First-principles data

CaZnSi [P63/mmc] was studied in r2SCAN meta-GGA, where its energy above hull equals 23 meV/atom, its cohesive energy equals 3.25 eV/atom, its states at Fermi level equals 0.26 per eV per atom, its unenhanced Sommerfeld coefficient equals 1.86 mJ/(mol K²) and its density equals 3.47 g/cm³.
Within r2SCAN meta-GGA, AuFe5Pd6 [Immm] is found to have an energy above hull of 17 meV/atom, a cohesive energy of 4.40 eV/atom, a states at Fermi level of 0.55 per eV per atom, an unenhanced Sommerfeld coefficient of 15.5 mJ/(mol K²), a density of 10.88 g/cm³ and a formation energy with spin-orbit coupling of -0.121 eV/atom.
Ti4Nb2In3N3 [C2/c] was studied in r2SCAN meta-GGA, where its energy above hull equals 58 meV/atom, its cohesive energy equals 5.47 eV/atom, its states at Fermi level equals 0.50 per eV per atom, its unenhanced Sommerfeld coefficient equals 14.0 mJ/(mol K²) and its density equals 7.20 g/cm³.
Cl6Cu2K3 [Immm] was studied in r2SCAN+U+rVV10, where its energy above hull equals 17 meV/atom, its states at Fermi level equals 0.09 per eV per atom, its unenhanced Sommerfeld coefficient equals 2.4 mJ/(mol K²) and its density equals 2.79 g/cm³.
Within r2SCAN meta-GGA, Ir2MnTi [Fm-3m] is found to have an energy above hull of 0.0 meV/atom, a cohesive energy of 6.32 eV/atom, a states at Fermi level of 0.12 per eV per atom, an unenhanced Sommerfeld coefficient of 1.12 mJ/(mol K²), a density of 13.97 g/cm³ and a formation energy with spin-orbit coupling of -0.763 eV/atom.
Within r2SCAN meta-GGA, Ca3La2Sb3O14 [C2/m] is found to have an energy above hull of 47 meV/atom, a cohesive energy of 5.39 eV/atom, a states at Fermi level of 0.29 per eV per atom, an unenhanced Sommerfeld coefficient of 15.2 mJ/(mol K²), a density of 5.44 g/cm³ and a formation energy with spin-orbit coupling of -2.593 eV/atom.
CaPdZn4 [F-43m] was studied in r2SCAN meta-GGA, where its energy above hull equals 25 meV/atom, its cohesive energy equals 2.42 eV/atom, its states at Fermi level equals 0.05 per eV per atom, its unenhanced Sommerfeld coefficient equals 0.78 mJ/(mol K²) and its density equals 7.13 g/cm³.
Within r2SCAN meta-GGA, AlAu4Ge3La2 [P-4m2] is found to have an energy above hull of 8 meV/atom, a cohesive energy of 4.39 eV/atom, a states at Fermi level of 0.33 per eV per atom, an unenhanced Sommerfeld coefficient of 7.8 mJ/(mol K²), a density of 10.43 g/cm³ and a formation energy with spin-orbit coupling of -0.731 eV/atom.
Within r2SCAN meta-GGA, BiFe2Y6 [Immm] is found to have an energy above hull of 88 meV/atom, a cohesive energy of 4.22 eV/atom, a states at Fermi level of 0.63 per eV per atom, an unenhanced Sommerfeld coefficient of 13.32 mJ/(mol K²), a density of 5.82 g/cm³ and a formation energy with spin-orbit coupling of -0.174 eV/atom.
Within r2SCAN meta-GGA, CrInPd14 [P4/mmm] is found to have an energy above hull of 14 meV/atom, a cohesive energy of 4.12 eV/atom, a states at Fermi level of 1.28 per eV per atom, an unenhanced Sommerfeld coefficient of 48.2 mJ/(mol K²) and a density of 11.36 g/cm³.
Within r2SCAN meta-GGA, AuCa2Ga4Pt3 [P-4m2] is found to have an energy above hull of 16 meV/atom, a cohesive energy of 4.45 eV/atom, a states at Fermi level of 0.47 per eV per atom, an unenhanced Sommerfeld coefficient of 11.1 mJ/(mol K²), a density of 9.87 g/cm³ and a formation energy with spin-orbit coupling of -0.841 eV/atom.
Al2La2Sc [P4/mbm] was studied in r2SCAN meta-GGA, where its energy above hull equals 100 meV/atom, its cohesive energy equals 4.11 eV/atom, its states at Fermi level equals 1.13 per eV per atom, its unenhanced Sommerfeld coefficient equals 13.30 mJ/(mol K²) and its density equals 4.36 g/cm³.